Computed values

Compound, Symmetry, Functional, Energy above hull [meV/atom], Cohesive energy [eV/atom], Density [g/cm³]
Ti4Cu3BaO12, No. 204, r²SCAN, 87, 5.84, 5.64